DFT results

formula; space group; method; result
RbBaPO4; Pnma, orthorhombic; DFT (r2SCAN); "elastic stiffness constant C44 28.6 GPa; elastic stiffness constant C55 28.4 GPa; elastic stiffness constant C66 32.0 GPa"
TiMnRu2; P4/mmm, tetragonal; DFT (r2SCAN); "elastic stiffness constant C11 380 GPa; elastic stiffness constant C12 120 GPa; elastic stiffness constant C13 151 GPa; elastic stiffness constant C33 355 GPa; elastic stiffness constant C44 127 GPa; elastic stiffness constant C66 98.4 GPa"
MgPt3(SO4)6; R3, rhombohedral; DFT (r2SCAN); elastic stiffness constant C15 1.6 GPa
Dy3AlC; Pm-3m; DFT (r2SCAN); "elastic stiffness constant C11 185 GPa; elastic stiffness constant C12 33.5 GPa; elastic stiffness constant C44 64.4 GPa"
C10H26O6P2Sn; P-1, triclinic; r2SCAN+rVV10; "elastic stiffness constant C24 1.0 GPa; elastic stiffness constant C25 1.4 GPa; elastic stiffness constant C26 3.2 GPa; elastic stiffness constant C34 -5.9 GPa; elastic stiffness constant C35 -2.4 GPa; elastic stiffness constant C36 -0.4 GPa"
Y2TiVO6; P21/c; r2SCAN+U; elastic stiffness constant C46 -2.3 GPa
Sr2MnGaO5; Ima2; r2SCAN+U; "elastic stiffness constant C44 67.4 GPa; elastic stiffness constant C55 66.6 GPa; elastic stiffness constant C66 71.2 GPa"
Mg3Ni3PdO8; R-3m, rhombohedral; r2SCAN+U; "elastic stiffness constant C11 297 GPa; elastic stiffness constant C12 102 GPa; elastic stiffness constant C13 95.4 GPa; elastic stiffness constant C33 283 GPa; elastic stiffness constant C44 96.3 GPa; elastic stiffness constant C14 -1.1 GPa"
Y4Al2O9; P21/c; DFT (r2SCAN); "elastic stiffness constant C44 69.4 GPa; elastic stiffness constant C55 71.5 GPa; elastic stiffness constant C66 72.9 GPa; elastic stiffness constant C15 8.8 GPa; elastic stiffness constant C25 -3.0 GPa; elastic stiffness constant C35 2.9 GPa"
OsO3F2; P21/c, monoclinic; r2SCAN+rVV10; elastic stiffness constant C46 3.2 GPa
Ag2Hg7P8I6; C2/m; r2SCAN+rVV10; "elastic stiffness constant C44 28.3 GPa; elastic stiffness constant C55 25.4 GPa; elastic stiffness constant C66 12.1 GPa; elastic stiffness constant C15 4.9 GPa; elastic stiffness constant C25 1.5 GPa; elastic stiffness constant C35 8.0 GPa"
NaI3O8; P-4, tetragonal; DFT (r2SCAN); elastic stiffness constant C16 -0.8 GPa
C12H28O4P2PtS4; P-1, triclinic; r2SCAN+rVV10; "elastic stiffness constant C24 0.9 GPa; elastic stiffness constant C25 1.8 GPa; elastic stiffness constant C26 0.1 GPa; elastic stiffness constant C34 -2.1 GPa; elastic stiffness constant C35 -0.1 GPa; elastic stiffness constant C36 0.1 GPa"
AsP3O9; Cc; DFT (r2SCAN); "elastic stiffness constant C11 94.7 GPa; elastic stiffness constant C12 28.7 GPa; elastic stiffness constant C13 11.3 GPa; elastic stiffness constant C22 108 GPa; elastic stiffness constant C23 24.6 GPa; elastic stiffness constant C33 36.8 GPa"
Sr3Zn8In3; Immm, orthorhombic; DFT (r2SCAN); "elastic stiffness constant C44 33.6 GPa; elastic stiffness constant C55 23.2 GPa; elastic stiffness constant C66 36.4 GPa"
CoPt2; Pnma, orthorhombic; DFT (r2SCAN); "elastic stiffness constant C44 132 GPa; elastic stiffness constant C55 70.2 GPa; elastic stiffness constant C66 141 GPa"
K2NiF4-type Ca2GeO4; I4/mmm; DFT (r2SCAN); "elastic stiffness constant C11 273 GPa; elastic stiffness constant C12 68.8 GPa; elastic stiffness constant C13 105 GPa; elastic stiffness constant C33 307 GPa; elastic stiffness constant C44 95.2 GPa; elastic stiffness constant C66 100 GPa"
YMnSi2; Cmcm, orthorhombic; DFT (r2SCAN); "elastic stiffness constant C11 196 GPa; elastic stiffness constant C12 55.9 GPa; elastic stiffness constant C13 88.5 GPa; elastic stiffness constant C22 222 GPa; elastic stiffness constant C23 92.5 GPa; elastic stiffness constant C33 196 GPa"
LaRu2Si2N; I4/mmm, tetragonal; DFT (r2SCAN); "elastic stiffness constant C11 258 GPa; elastic stiffness constant C12 126 GPa; elastic stiffness constant C13 152 GPa; elastic stiffness constant C33 276 GPa; elastic stiffness constant C44 67.3 GPa; elastic stiffness constant C66 91.0 GPa"
LaNi2Al; Pmmn, orthorhombic; DFT (r2SCAN); "elastic stiffness constant C44 3.5 GPa; elastic stiffness constant C55 27.2 GPa; elastic stiffness constant C66 42.7 GPa"
CaMg5Pt2; Immm, orthorhombic; DFT (r2SCAN); "elastic stiffness constant C44 13.0 GPa; elastic stiffness constant C55 30.9 GPa; elastic stiffness constant C66 37.7 GPa"
CaFe5As3; P21/m; DFT (r2SCAN); elastic stiffness constant C46 -0.2 GPa
Ba3SrO4; Cmmm, orthorhombic; DFT (r2SCAN); "elastic stiffness constant C11 133 GPa; elastic stiffness constant C12 48.6 GPa; elastic stiffness constant C13 56.5 GPa; elastic stiffness constant C22 141 GPa; elastic stiffness constant C23 48.2 GPa; elastic stiffness constant C33 131 GPa"
CsHS2O7; P-1, triclinic; DFT (r2SCAN); "elastic stiffness constant C11 29.7 GPa; elastic stiffness constant C12 7.4 GPa; elastic stiffness constant C13 8.7 GPa; elastic stiffness constant C22 24.3 GPa; elastic stiffness constant C23 4.5 GPa; elastic stiffness constant C33 16.4 GPa"
SrCaCu; Cmcm, orthorhombic; DFT (r2SCAN); "elastic stiffness constant C44 17.3 GPa; elastic stiffness constant C55 8.0 GPa; elastic stiffness constant C66 16.0 GPa"
SrCa8Ir2; C2/m; DFT (r2SCAN); elastic stiffness constant C46 -3.6 GPa
Cu2ZnGeTeS3; Cm, monoclinic; DFT (r2SCAN); "elastic stiffness constant C11 132 GPa; elastic stiffness constant C12 33.1 GPa; elastic stiffness constant C13 59.4 GPa; elastic stiffness constant C22 118 GPa; elastic stiffness constant C23 60.1 GPa; elastic stiffness constant C33 102 GPa"
BaZnSn2F8; P-1, triclinic; r2SCAN+rVV10; "elastic stiffness constant C44 15.0 GPa; elastic stiffness constant C55 9.6 GPa; elastic stiffness constant C66 19.4 GPa; elastic stiffness constant C14 1.2 GPa; elastic stiffness constant C15 -11.9 GPa; elastic stiffness constant C16 1.3 GPa"
Y3CS2; Immm; DFT (r2SCAN); "elastic stiffness constant C44 60.8 GPa; elastic stiffness constant C55 95.0 GPa; elastic stiffness constant C66 62.3 GPa"
C14H22CoN4O10; P-1, triclinic; r2SCAN+rVV10; "elastic stiffness constant C24 -3.9 GPa; elastic stiffness constant C25 -2.2 GPa; elastic stiffness constant C26 -1.2 GPa; elastic stiffness constant C34 -3.0 GPa; elastic stiffness constant C35 -4.9 GPa; elastic stiffness constant C36 0.2 GPa"
Mg(O2)F2; C2/m, monoclinic; r2SCAN+rVV10; "elastic stiffness constant C44 3.0 GPa; elastic stiffness constant C55 3.9 GPa; elastic stiffness constant C66 37.9 GPa; elastic stiffness constant C15 -1.3 GPa; elastic stiffness constant C25 1.6 GPa; elastic stiffness constant C35 -1.0 GPa"
Zr2As2SeS; Imm2, orthorhombic; DFT (r2SCAN); "elastic stiffness constant C44 56.7 GPa; elastic stiffness constant C55 80.8 GPa; elastic stiffness constant C66 55.9 GPa"